Calculated properties

Calculations on rhombohedral Mn2ZnN (R3m) with r2SCAN yield a formation energy relative to the convex hull of 49 meV atom⁻¹, a crystal binding energy relative to isolated atoms of 3.54 eV atom⁻¹, an electronic density of states at the Fermi level N(E_F) of 0.30 per eV per atom, a band-structure Sommerfeld coefficient γ_band of 2.88 mJ/(mol K²) and a D_calc of 6.53 g cm⁻³.

Calculations on hexagonal BaCuZn (P6_3/mmc) with r2SCAN yield a formation energy relative to the convex hull of 55 meV atom⁻¹, a crystal binding energy relative to isolated atoms of 2.56 eV atom⁻¹, an electronic density of states at the Fermi level N(E_F) of 0.69 per eV per atom, a band-structure Sommerfeld coefficient γ_band of 4.89 mJ/(mol K²) and a D_calc of 5.59 g cm⁻³.

With PBEsol+DMFT, we obtain for tetragonal Sc4Fe (I4/m) an electronic heat capacity coefficient of 10.850 mJ/(mol K²).

Calculations on triclinic Mg5In6 (P-1) with r2SCAN yield a formation energy relative to the convex hull of 22 meV atom⁻¹, a crystal binding energy relative to isolated atoms of 2.19 eV atom⁻¹, an electronic density of states at the Fermi level N(E_F) of 0.38 per eV per atom, a band-structure Sommerfeld coefficient γ_band of 9.9 mJ/(mol K²) and a D_calc of 5.11 g cm⁻³.

With r2SCAN, we obtain for orthorhombic Dy2HfS5 (Pnma) a lattice vibrational entropy at 50 K of 24.0 J/(mol K), a lattice vibrational entropy at 100 K of 76.8 J/(mol K), a lattice vibrational entropy at 200 K of 173.6 J/(mol K), a lattice vibrational entropy at 298 K of 243.2 J/(mol K), a lattice vibrational entropy at 600 K of 376.0 J/(mol K) and a lattice vibrational entropy at 1000 K of 476.0 J/(mol K).

Calculations on clinobarylite (BaBe2Si2O7) with r2SCAN yield a lattice vibrational entropy at 50 K of 12 J/(mol K), a lattice vibrational entropy at 100 K of 42 J/(mol K), a lattice vibrational entropy at 200 K of 107 J/(mol K), a lattice vibrational entropy at 298 K of 169 J/(mol K), a lattice vibrational entropy at 600 K of 325 J/(mol K) and a lattice vibrational entropy at 1000 K of 463 J/(mol K).

Calculations on tetragonal Pd2PtZn5 (I4/mmm) with r2SCAN yield a formation energy relative to the convex hull of 42 meV atom⁻¹, a crystal binding energy relative to isolated atoms of 3.13 eV atom⁻¹, an electronic density of states at the Fermi level N(E_F) of 0.27 per eV per atom, a band-structure Sommerfeld coefficient γ_band of 5.04 mJ/(mol K²), a D_calc of 10.86 g cm⁻³ and a heat of formation with spin-orbit effects included of -0.467 eV atom⁻¹.

With PBEsol, we obtain for tetragonal Cu2InBSe4 (I-4) an average linear CTE at 300 K of 8.505 ppm/°C, a heat-capacity-weighted average of the mode Grüneisen parameters at 300 K of 1.063, a heat capacity C_p at 300 K of 182.64 J/(mol K) and an entropy at 298.15 K of 270.64 J/(mol K).

With PBEsol, we obtain for C11b FeAl2 a lowest ω_opt(Γ) (< 0 if imaginary) of 266.4 1/cm, an average linear CTE at 300 K of 9.396 ppm/°C, an in-plane (⊥ c) coefficient of linear thermal expansion at 300 K of 8.596 ppm/°C, a linear thermal expansion coefficient parallel to the c axis at 300 K of 11.00 ppm/°C, a heat-capacity-weighted average of the mode Grüneisen parameters at 300 K of 1.578 and a heat capacity C_p at 300 K of 64.02 J/(mol K). As measured, FeAl2 (phase not stated) has a linear thermal expansion coefficient of 11.2 10⁻⁶/K (293 K).

Calculations on trigonal Zr2N2S (P-3m1) with r2SCAN yield a molar heat capacity at constant volume at 50 K of 11.5 J/(mol K), a molar heat capacity at constant volume at 100 K of 40.5 J/(mol K), a molar heat capacity at constant volume at 200 K of 78.0 J/(mol K), a molar heat capacity at constant volume at 298 K of 97.0 J/(mol K), a molar heat capacity at constant volume at 600 K of 116.5 J/(mol K) and a molar heat capacity at constant volume at 1000 K of 121.5 J/(mol K).

With r2SCAN, we obtain for L12 Pt3Zn a molar heat capacity at constant volume at 50 K of 42.8 J/(mol K), a molar heat capacity at constant volume at 100 K of 76.4 J/(mol K), a molar heat capacity at constant volume at 200 K of 92.8 J/(mol K), a molar heat capacity at constant volume at 298 K of 96.4 J/(mol K), a molar heat capacity at constant volume at 600 K of 98.8 J/(mol K) and a molar heat capacity at constant volume at 1000 K of 99.6 J/(mol K).

With r2SCAN, we obtain for YMgPd4 (F-43m) a formation energy relative to the convex hull of 129 meV atom⁻¹, a crystal binding energy relative to isolated atoms of 4.40 eV atom⁻¹, an electronic density of states at the Fermi level N(E_F) of 0.41 per eV per atom, a band-structure Sommerfeld coefficient γ_band of 5.76 mJ/(mol K²) and a D_calc of 8.41 g cm⁻³.

Calculations on CsCl-type IrGa (Pm-3m) with r2SCAN (remark: doubtful: the result may have an error that comes from the set-up or the analysis) yield a heat capacity C_p at 300 K of 48.56 J/(mol K) and an entropy at 298.15 K of 69.98 J/(mol K).

With r2SCAN, we obtain for tetragonal Sc2Sb (I4/mmm) a formation energy relative to the convex hull of 33 meV atom⁻¹, a crystal binding energy relative to isolated atoms of 4.40 eV atom⁻¹, an electronic density of states at the Fermi level N(E_F) of 0.87 per eV per atom, a band-structure Sommerfeld coefficient γ_band of 6.15 mJ/(mol K²), a D_calc of 5.00 g cm⁻³ and a heat of formation with spin-orbit effects included of -0.865 eV atom⁻¹.

Calculations on tetragonal Sr2Zn3Al4Sn (P-4m2) with r2SCAN yield a formation energy relative to the convex hull of 55 meV atom⁻¹, a crystal binding energy relative to isolated atoms of 2.86 eV atom⁻¹, an electronic density of states at the Fermi level N(E_F) of 0.26 per eV per atom, a band-structure Sommerfeld coefficient γ_band of 6.1 mJ/(mol K²), a D_calc of 4.59 g cm⁻³ and a heat of formation with spin-orbit effects included of -0.301 eV atom⁻¹.

Calculations on hexagonal Zr3AuAl3Si2 (P-62m) with r2SCAN yield a formation energy relative to the convex hull of 96 meV atom⁻¹, a crystal binding energy relative to isolated atoms of 5.18 eV atom⁻¹, an electronic density of states at the Fermi level N(E_F) of 0.58 per eV per atom, a band-structure Sommerfeld coefficient γ_band of 12.33 mJ/(mol K²), a D_calc of 6.46 g cm⁻³ and a heat of formation with spin-orbit effects included of -0.682 eV atom⁻¹.

With PBEsol+DMFT, we obtain for tetragonal MoRh (P4/mmm) an electronic heat capacity coefficient of 2.816 mJ/(mol K²).

With r2SCAN, we obtain for orthorhombic NiPt3Ge (Pnma) a formation energy relative to the convex hull of 63 meV atom⁻¹, a crystal binding energy relative to isolated atoms of 5.36 eV atom⁻¹, an electronic density of states at the Fermi level N(E_F) of 0.57 per eV per atom, a band-structure Sommerfeld coefficient γ_band of 6.70 mJ/(mol K²), a D_calc of 16.45 g cm⁻³ and a heat of formation with spin-orbit effects included of -0.220 eV atom⁻¹.

Calculations on tetragonal Zr4Fe3Al16 (P4/mmm) with r2SCAN yield a formation energy relative to the convex hull of 79 meV atom⁻¹, a crystal binding energy relative to isolated atoms of 4.48 eV atom⁻¹, an electronic density of states at the Fermi level N(E_F) of 0.36 per eV per atom, a band-structure Sommerfeld coefficient γ_band of 19.3 mJ/(mol K²) and a D_calc of 4.28 g cm⁻³.

With r2SCAN, we obtain for orthorhombic Sc2ZrCu3Al3 (Amm2) a formation energy relative to the convex hull of 1 meV atom⁻¹, a crystal binding energy relative to isolated atoms of 4.51 eV atom⁻¹, an electronic density of states at the Fermi level N(E_F) of 0.50 per eV per atom, a band-structure Sommerfeld coefficient γ_band of 10.62 mJ/(mol K²) and a D_calc of 5.05 g cm⁻³.

Calculations on Sr4MnF10 (I4/m) with r2SCAN+U yield a lattice vibrational entropy at 50 K of 30 J/(mol K), a lattice vibrational entropy at 100 K of 116 J/(mol K), a lattice vibrational entropy at 200 K of 286 J/(mol K), a lattice vibrational entropy at 298 K of 416 J/(mol K), a lattice vibrational entropy at 600 K of 663 J/(mol K) and a lattice vibrational entropy at 1000 K of 850 J/(mol K).

With r2SCAN, we obtain for tetragonal Sr2Cu3AlGe4 (P-4m2) a formation energy relative to the convex hull of 29 meV atom⁻¹, a crystal binding energy relative to isolated atoms of 3.85 eV atom⁻¹, an electronic density of states at the Fermi level N(E_F) of 0.30 per eV per atom, a band-structure Sommerfeld coefficient γ_band of 7.1 mJ/(mol K²) and a D_calc of 6.02 g cm⁻³.

Calculations on orthorhombic V2NiRh (Cmcm) with PBEsol+DMFT yield an electronic heat capacity coefficient of 18.008 mJ/(mol K²).

With r2SCAN+rVV10, we obtain for tellurite (TeO2) a lattice vibrational entropy at 50 K of 8.1 J/(mol K), a lattice vibrational entropy at 100 K of 21.6 J/(mol K), a lattice vibrational entropy at 200 K of 46.5 J/(mol K), a lattice vibrational entropy at 298 K of 67.2 J/(mol K), a lattice vibrational entropy at 600 K of 111.9 J/(mol K) and a lattice vibrational entropy at 1000 K of 148.5 J/(mol K). Experiment gives it a standard entropy of 16.8 cal/(mol K) (tellurite, orthorhombic, 298 K).

Calculations on orthorhombic Ba2PtAu3 (Pmm2) with r2SCAN yield a formation energy relative to the convex hull of 40 meV atom⁻¹, a crystal binding energy relative to isolated atoms of 4.13 eV atom⁻¹, an electronic density of states at the Fermi level N(E_F) of 0.33 per eV per atom, a band-structure Sommerfeld coefficient γ_band of 4.62 mJ/(mol K²), a D_calc of 10.55 g cm⁻³ and a heat of formation with spin-orbit effects included of -0.764 eV atom⁻¹.

With PET-MAD, harmonic, at constant volume, on a structure that the potential relaxed and DFT didn't, we obtain for orthorhombic NiCu4P2 (Cmcm) a harmonic heat capacity at 298 K by a learned potential of 161.7 J/(mol K).

Calculations on monoclinic FeAuSb4 (P2/m) (-1.5% biaxial strain in the (001) plane) with PBEsol+DMFT yield an electronic heat capacity coefficient of 9.468 mJ/(mol K²).

With r2SCAN, we obtain for ScRh3B (Pm-3m) a formation energy relative to the convex hull of 0.0 meV atom⁻¹, a crystal binding energy relative to isolated atoms of 6.11 eV atom⁻¹, an electronic density of states at the Fermi level N(E_F) of 0.68 per eV per atom, a band-structure Sommerfeld coefficient γ_band of 8.00 mJ/(mol K²) and a D_calc of 8.84 g cm⁻³.

With PBEsol+DMFT, we obtain for cubic TaRu2 (Fd-3m) an electronic heat capacity coefficient of 9.054 mJ/(mol K²).

Calculations on Sc4RhAu2Zn (R-3m) with r2SCAN yield a formation energy relative to the convex hull of 30 meV atom⁻¹, a crystal binding energy relative to isolated atoms of 4.51 eV atom⁻¹, an electronic density of states at the Fermi level N(E_F) of 0.61 per eV per atom, a band-structure Sommerfeld coefficient γ_band of 11.60 mJ/(mol K²), a D_calc of 8.33 g cm⁻³ and a heat of formation with spin-orbit effects included of -0.799 eV atom⁻¹.

With r2SCAN, we obtain for La3CrWO6S3 (P63/m) a lattice vibrational entropy at 50 K of 25 J/(mol K), a lattice vibrational entropy at 100 K of 91 J/(mol K), a lattice vibrational entropy at 200 K of 224 J/(mol K), a lattice vibrational entropy at 298 K of 329 J/(mol K), a lattice vibrational entropy at 600 K of 549 J/(mol K) and a lattice vibrational entropy at 1000 K of 721 J/(mol K).

With PBEsol+DMFT, we obtain for tetragonal Pd4Ni (I4/mmm) an electronic heat capacity coefficient of 43.435 mJ/(mol K²).